formula  space group  system  functional  remark  ΔHf (EF = E_VBM + Eg/2) [eV]
Li4GeO4  Cmcm  C on O's site, site 8g at 0.2 0.54 0.25, in the growth that favours it most  r2SCAN with HSE06 band edges  further charges may be stable  4.51